Within DFT (PBE), valentinite (Sb2O3) (+4.5% equibiaxial strain in (001), other strain components zero) is found to have a calculated band gap of 2.34 eV. When unstrained Sb2O3 (orthorhombic, Pccn) is measured, the optical gap is 3.3 eV. InSc3B (space group Pm-3m) (keeping the Sc3InN lattice) was studied in rev-vdW-DF2, where its calculated band gap equals 0.00 eV. Hg2SeTe (space group P-4m2) (keeping the Cd2SeTe lattice) was studied in hybrid DFT (HSE06), where its calculated band gap equals 0.00 eV. HgAlGaS4 (space group I-4) was studied in HSE06@PBE, where its calculated band gap equals 2.88 eV.